Computed values

(SF6)(SeF6)7 in R-3 was studied in HSE06+D3, where its conventional cell volume (hexagonal axes) equals 2444 Å³ and its number of atoms in the cell equals 168.
Y<sub>4</sub>Ir<sub>3</sub>Ge in Pmm2 was studied in r²SCAN, where its unit cell volume equals 175.0 Å³ and its number of atoms in the cell equals 8.
PdInGa<sub>4</sub> in I4/mcm was studied in r²SCAN, where its unit cell volume equals 445.2 Å³ and its number of formula units Z equals 4.
Ba<sub>6</sub>SnGe<sub>2</sub> in Immm was studied in r²SCAN, where its unit-cell volume (Z = 4) equals 1518 Å³.
Ba<sub>2</sub>SrNAs in P4/mmm was studied in DFT-LDA, where its unit cell volume equals 141.4 Å³ and its number of formula units Z equals 1.
Sc2HfCu in P4/mmm was studied in HSE, where its cell volume V equals 82.26 Å³ and its number of formula units Z equals 1.
Within GGA-PBE, zinc blende cadmium selenide in F-43m is found to have a unit cell volume (8 atoms) of 238.1 Å³ and a volume per atom of 29.76 Å³.
NiAuSn<sub>8</sub> in C222 was studied in PET-OMat-S (machine-learned potential), where its unit cell volume (Z = 2) equals 499.7 Å³.
Within r²SCAN, Zr<sub>3</sub>PdPtNiAl<sub>3</sub> in P-6 is found to have a cell volume V of 153.9 Å³ and a number of formula units Z of 1.
Within PET-MAD-S 1.6 (machine-learned potential), TiSi<sub>4</sub>C<sub>5</sub> in R3m is found to have a unit cell volume (hexagonal axes) of 326.4 Å³, a number of atoms in the cell of 30 and a volume per atom of 10.88 Å³.
Within GGA-PBEsol, ordered Mg<sub>0.8</sub>Zn<sub>0.2</sub>Te in R-3m is found to have a unit cell volume (hexagonal axes, 30 atoms) of 755.3 Å³.
Within r²SCAN, Y<sub>2</sub>BiTe in Imma is found to have a unit cell volume of 974.4 Å³, a number of atoms in the cell of 32 and a volume per atom of 30.45 Å³.
Within r2SCAN+U+rVV10, ordered VI<sub>1.5</sub>Br<sub>0.5</sub> in C2/m is found to have a unit cell volume (24 atoms) of 750.7 Å³.
tin dioxide in P6<sub>2</sub>22 was studied in DFT-LDA, where its cell volume equals 196.6 Å³ and its number of formula units Z equals 3.
Sr<sub>2</sub>PdIn<sub>6</sub> in P-3m1 was studied in r²SCAN, where its conventional cell volume (9 atoms) equals 236.9 Å³ and its volume per atom equals 26.32 Å³.
Within rVV10, SbSeCl in P3m1 is found to have a volume of the unit cell (Z = 1) of 85.78 Å³.
Within MACE-MPA-0+D3(BJ) (machine-learned potential), cubic strontium stannate in Pm-3m is found to have a conventional cell volume (Z = 1) of 68.08 Å³.
Within HSE, Na<sub>2</sub>Tl<sub>3</sub>Br<sub>5</sub> in C2/m is found to have a volume of the conventional unit cell (Z = 2) of 676.7 Å³.
Within r²SCAN, TaWB in Cmcm is found to have a conventional cell volume of 153.7 Å³ and a number of atoms in the cell of 12.
Within WC, Ag in Fm-3m is found to have a unit cell volume of 67.54 Å³, a number of atoms in the cell of 4 and a volume per atom of 16.88 Å³.
Pt3S4 in C2/m was studied in rev-vdW-DF2, where its unit cell volume equals 240.2 Å³ and its number of atoms in the cell equals 14.
Within GGA-PBEsol, TiGe<sub>2</sub>O<sub>6</sub> in C2 is found to have a unit-cell volume of 258.3 Å³ and a number of formula units Z of 2.
SnGeO<sub>4</sub> in Cmmm was studied in GGA-PBEsol, where its unit-cell volume equals 133.2 Å³ and its number of formula units Z equals 2.
Within SevenNet-l3i5 (machine-learned potential), ordered ZnS<sub>0.25</sub>Te<sub>0.75</sub> in Cm is found to have a conventional cell volume (16 atoms) of 436.0 Å³.
ordered Cd<sub>0.5</sub>Zn<sub>0.5</sub>Se<sub>0.5</sub>Te<sub>0.5</sub> in R3m was studied in DFT-LDA, where its cell volume (hexagonal axes) equals 328.9 Å³ and its number of atoms in the cell equals 12.
CdAlCl<sub>4</sub> in P-3 was studied in HSE06+D3, where its volume of the unit cell equals 321.2 Å³, its number of atoms in the cell equals 12 and its volume per atom equals 26.77 Å³.
Hg<sub>2</sub>CrO<sub>5</sub> in P-1 was studied in r²SCAN, where its unit cell volume (Z = 2) equals 245.0 Å³.
TiCo<sub>2</sub>Al in P4/mmm was studied in GGA-PBEsol, where its unit cell volume equals 47.88 Å³, its number of formula units Z equals 1 and its volume per atom equals 11.97 Å³.
Within r²SCAN, copper manganite in R-3m is found to have a unit cell volume (hexagonal axes, 42 atoms) of 428.8 Å³.
HfTaTe<sub>4</sub> in P2/m was studied in r2SCAN+rVV10, where its cell volume V (Z = 1) equals 173.3 Å³.
alumina in P6<sub>3</sub>/mmc was studied in DFT-LDA, where its volume of the conventional unit cell (10 atoms) equals 88.45 Å³.
Within r²SCAN, ZrNb9 in P4/mmm is found to have a unit cell volume (10 atoms) of 184.7 Å³ and a volume per atom of 18.47 Å³.